First-principles data

Formula, Space group, Case, Method, Remark, Result
Ta₁₀Nb, -, "(001)-cut slab, roughly 7 Å in thickness, corresponding to a {510} face of the cubic parent", PBEsol, -, mean density of states in a window of roughly ±0.2 eV centred on E_F 1.005 states/eV per atom
Pd₈Al, "I4/mmm, #139", -, WC, doubtful, mean density of states in a window of roughly ±0.2 eV centred on E_F 1.065 states/eV per atom
ordered In₀.₅Al₀.₅Te, "R-3m, #166", -, HSE06, -, mean density of states in a window of roughly ±0.2 eV centred on E_F 0.198 states/eV per atom; average band velocity magnitude at E_F 7.848 10⁵ m/s
Cu3Sn, P63/mmc, +1% biaxial strain in the (0001) plane, r2SCAN+SOC, -, mean density of states in a window of roughly ±0.2 eV centred on E_F 0.280 states/eV per atom; strain energy per atom 1.587 meV/atom; average in-plane stress (σ_xx + σ_yy)/2 (tensile > 0) 1.751 GPa
SrAg, "R-3m, #166", -, r2SCAN+SOC, -, mean density of states in a window of roughly ±0.2 eV centred on E_F 0.565 states/eV per atom; average band velocity magnitude at E_F 5.567 10⁵ m/s
PtCoO2, R-3m, +3% shear strain between [1-100] and [11-20], rev-vdW-DF2, -, mean density of states in a window of roughly ±0.2 eV centred on E_F 0.201 states/eV per atom; average band velocity magnitude at E_F 5.623 10⁵ m/s; strain energy per atom 2.968 meV/atom; shear stress τ 3.090 GPa
NbW₆, "C2/m, #12", -, r2SCAN, -, mean density of states in a window of roughly ±0.2 eV centred on E_F 0.352 states/eV per atom
Hf₂Zr₄B₃C, "C2, #5", -, PBEsol, -, mean density of states in a window of roughly ±0.2 eV centred on E_F 0.615 states/eV per atom
Ta₂TiSi₂C₅, "P3m1, #156", -, OFR2, -, mean density of states in a window of roughly ±0.2 eV centred on E_F 0.319 states/eV per atom
Ti₂GaN, "P6₃/mmc, #194", "+1.6% strain along the [1-100] axis, no transverse cell relaxation", MS1, -, mean density of states in a window of roughly ±0.2 eV centred on E_F 0.405 states/eV per atom
Zr₂HfN, "Immm, #71", -, r2SCAN, -, mean density of states in a window of roughly ±0.2 eV centred on E_F 0.470 states/eV per atom; average band velocity magnitude at E_F 4.114 10⁵ m/s; direction-averaged ω_p 3.735 eV; direction-averaged resistivity scaling figure of merit (ρ_0λ) 16.86 10⁻¹⁶ Ω m²
Hf₂InB₂, "Cmmm, #65", -, r2SCAN, -, mean density of states in a window of roughly ±0.2 eV centred on E_F 0.297 states/eV per atom; direction-averaged ω_p 4.428 eV; direction-averaged resistivity scaling figure of merit (ρ_0λ) 16.29 10⁻¹⁶ Ω m²
BaAgGe, "P-6m2, #187", -, LDA (VWN), -, mean density of states in a window of roughly ±0.2 eV centred on E_F 0.934 states/eV per atom; average band velocity magnitude at E_F 3.208 10⁵ m/s
Sc₂CS, "P-4m2, #115", -, PBEsol, -, mean density of states in a window of roughly ±0.2 eV centred on E_F 0.136 states/eV per atom; elastic constant C11 144.7 GPa; elastic constant C12 43.21 GPa; elastic constant C13 79.25 GPa; elastic constant C33 146.2 GPa; elastic constant C44 21.80 GPa
ScMo5, C2/m, +0.75% biaxial strain in the (001) plane, WC, -, mean density of states in a window of roughly ±0.2 eV centred on E_F 0.681 states/eV per atom; strain energy per atom 2.250 meV/atom; average in-plane stress (σ_xx + σ_yy)/2 (tensile > 0) 2.982 GPa
Hf₄SnPN₂, "P-6m2, #187", -, PBEsol, -, mean density of states in a window of roughly ±0.2 eV centred on E_F 0.284 states/eV per atom; Hill shear modulus 99.92 GPa; aggregate Young's modulus Y (VRH) 253.0 GPa; elastic constant C11 283.5 GPa; elastic constant C12 115.9 GPa; elastic constant C13 128.0 GPa
Zn₄Cu₂Ga, "I4/mmm, #139", -, r2SCAN-L, -, mean density of states in a window of roughly ±0.2 eV centred on E_F 0.265 states/eV per atom
ordered EuGa₀.₅Al₀.₅, "R3m, #160", -, rVV10, -, mean density of states in a window of roughly ±0.2 eV centred on E_F 3.138 states/eV per atom; average band velocity magnitude at E_F 0.688 10⁵ m/s; spin polarization ratio near the Fermi energy 79.94 %; maximum local spin moment 6.968 μ_B
1T-palladium diselenide, -, uniaxial strain ε = +2% along [0001], HSE06, -, mean density of states in a window of roughly ±0.2 eV centred on E_F 0.282 states/eV per atom; average band velocity magnitude at E_F 4.886 10⁵ m/s; strain energy per atom 0.091 meV/atom; longitudinal stress in uniaxial tension (+) or compression (−) 0.187 GPa
MgPtPdAl, "F-43m, #216", "(110) surface, thickness t = 13.1 Å", PBEsol, -, mean density of states in a window of roughly ±0.2 eV centred on E_F 0.424 states/eV per atom
ZrVInC, P-3m1, -, r2SCAN, -, mean density of states in a window of roughly ±0.2 eV centred on E_F 0.545 states/eV per atom
FeCo4Mn, P6/mmm, -1.2% uniaxial strain along [0001], r2SCAN, doubtful, mean density of states in a window of roughly ±0.2 eV centred on E_F 0.809 states/eV per atom; spin polarization ratio near the Fermi energy -46.18 %; maximum local spin moment 3.843 μ_B; strain energy per atom 0.481 meV/atom; longitudinal stress in uniaxial tension (+) or compression (−) -2.194 GPa
TaAl, "P6₃/mmc, #194", -, optB88-vdW, -, mean density of states in a window of roughly ±0.2 eV centred on E_F 0.491 states/eV per atom; average band velocity magnitude at E_F 5.754 10⁵ m/s
BaIrNiCu, R3m, -0.8% biaxial strain in the (0001) plane, HISS, -, mean density of states in a window of roughly ±0.2 eV centred on E_F 0.234 states/eV per atom; strain energy per atom 2.633 meV/atom; average in-plane stress (σ_xx + σ_yy)/2 (tensile > 0) -2.503 GPa